Simulation summary

When a neutral Hf interstitial in HfPt3S2Se6 (Cm) (24-atom cell, from the pure elements) is calculated with HSE06+D3(BJ) (remark: doubtful: it includes the strain energy of another functional's geometry), the E_f is -2.08 eV.

When a Hᵢ× center in Heusler InAu₂Zr (No. 225) (32-atom cell, from the pure elements) is calculated with MACE-MPA-0 (machine-learned potential), the E_f is 0.74 eV.